Calculated properties

Calculations on AgPdSrBa in No. 38 with r2SCAN+SOC yield a density of electronic states g(E) within roughly 0.2 eV on either side of the Fermi level of 0.493 states/eV per atom and a mean Fermi speed of 5.117 10⁵ m/s.

Calculations on L12 PtFe₃ with BEEF-vdW yield a magnetic moment per atom of 2.19 μB/atom. Measurements on it find a saturation moment per atom of 2.2 μB (Cu3Au (L1_2) type, ordered, extrapolated to 0 K, magnetization).

With hybrid DFT (HSE06), we obtain for Cs3ReF8 in P63mc a calculated energy band gap of 3.69 eV.

With DFT (r2SCAN), we obtain for Ru₂Bi₅O₁₂ in No. 12 an E_form of -1.23 eV atom⁻¹.

Calculations on Fe3Si in Fm-3m with optB86b-vdW yield a calculated energy band gap of 0.00 eV. In the lab, it shows a band gap of 0 eV (metallic, no gap).

Calculations on a (20-1)-oriented α-Ga₄GeO₈ surface (O-terminated, with Ga beneath) with DFT (r2SCAN) yield a perpendicular relaxation of the outermost oxygen atoms away from the slab's central plane of 0.06 Å.

With DFT (r2SCAN), we obtain for SnAg₂Mg₈ in No. 12 a reflectance at a wavelength of 450 nm of 80 %, a reflectance at a wavelength of 550 nm of 78 %, a reflectance at a wavelength of 633 nm of 80 % and a reflectance at a wavelength of 650 nm of 80 %.

Calculations on the (11-20) surface of Cd3HgS2Te2 in P3m1 (10.9 Å film) with BEEF-vdW yield a conduction band minimum below the vacuum level of 4.45 eV.

Calculations on an O-on-N substitution in BeCN₂ in No. 122 (in equilibrium with the phases into which the crystal would decompose) with r2SCAN with HSE06 band edges (remark: further charges may be stable) yield a formation energy (EF = Eg/2) of 3.15 eV.

Calculations on PbSb2O6-type CaSb2O6 in P-31m (at 600 K) with DFT (r2SCAN) yield an a-axis lattice thermal conductivity of 7.7 W/m·K, a κph ∥ b of 7.7 W/m·K and a lattice thermal conductivity along [001] of 2.9 W/m·K.

With DFT (r2SCAN), we obtain for Pd₂Mg₈Si in No. 12 a spectral extent of optical hyperbolicity of 0.00 eV and a mean imaginary dielectric constant ε₂ due to interband transitions at wavelengths of 800 to 2500 nm of 42.

With r2SCAN+rVV10, we obtain for W₂LaAs₅ in No. 14 a ρ of 8.71 g/cm^3, a signed distance to the hull of all other phases (positive above) of 90 meV atom⁻¹, an atomisation energy per atom of 4.99 eV atom⁻¹ and an electronic density of states at the Fermi level N(EF) of 0.25 per eV per atom.

With r2SCAN+U, we obtain for NiSiO4 in C2/m a mean atomic volume of 10.6 Å³/atom.

With hybrid DFT (HSE06), we obtain for C₁₂H₁₅Cl₃NO₅P in No. 4 a calculated minimum direct energy gap of 5.23 eV and a calculated band-gap energy (incl. SOC) of 5.20 eV.

Calculations on Al₈Ir₄Ti₃ in No. 225 with DFT (r2SCAN) yield a mean atomic volume of 14.8 Å³/atom.

Calculations on Ir₃RhZr₂Si₄ in No. 115 with DFT (r2SCAN) yield an ε2 at 0.5 eV excluding the intraband (Drude) term of 52, an ε2 at 0.75 eV excluding the intraband (Drude) term of 30, an ε2 at 1 eV excluding the intraband (Drude) term of 21, an ε2 at 1.25 eV excluding the intraband (Drude) term of 24, an ε2 at 1.5 eV excluding the intraband (Drude) term of 20 and an ε2 at 2 eV excluding the intraband (Drude) term of 16.

With r2SCAN+U, we obtain for NiP₂O₆ in No. 15 (at 600 K) a Λ_median of heat-carrying phonons of 5.2 nm, a median vg (heat carriers) of 3.6 km s⁻¹ and a median phonon lifetime (heat-carrying modes) of 1.9 ps.

Calculations on LaSnTaO6 in P21/c with DFT (r2SCAN) yield a magnetic moment per atom of 0.00 μB/atom.

With DFT (r2SCAN), we obtain for In₂PdLa in No. 63 a La 5d electron count per atom (filled states) of 2.1, an occupied La 5d band center relative to the Fermi level of -2.26 eV, a La 4f electron count per atom (filled states) of 0.2, an occupied La 4f band center relative to the Fermi level of -1.70 eV, a Pd 4d electron count per atom (filled states) of 9.3 and an occupied Pd 4d band center relative to the Fermi level of -3.22 eV.

With r2SCAN+rVV10, we obtain for MoW₂Se₄S₂ in No. 156 a S 3p electron count per atom (filled states) of 4.3 and a VBM-referenced center of mass of the occupied S 3p partial DOS of -4.15 eV.

Calculations on C₁₄H₈N₂O₄ in No. 7 with r2SCAN+rVV10 yield a Pugh's ratio B/G of 3.26, a longitudinal sound velocity of 3.41 km s⁻¹, a vt of 1.59 km s⁻¹, a mean sound velocity vm of 1.79 km s⁻¹, a Debye temp. of 249 K and a lower limit of lattice thermal conductivity of 0.80 W/m·K.

Calculations on Pd₆CrTe in No. 123 with DFT (r2SCAN) yield a Cr 3d electron count per atom (filled states) of 4.8, an occupied Cr 3d band center relative to the Fermi level of -1.71 eV, a Pd 4d electron count per atom (filled states) of 9.3, an occupied Pd 4d band center relative to the Fermi level of -2.71 eV, a Te 5s electron count per atom (filled states) of 1.8 and an occupied Te 5s band center relative to the Fermi level of -12.36 eV.

With r2SCAN+rVV10, we obtain for a (010)-oriented VO₂F surface in No. 63 a surface IP of 9.22 eV.

With r2SCAN+rVV10, from the optical spectrum, we obtain for Y₄TeS₂ in No. 166 a plasma frequency ωp of the free electrons of 1.66 eV.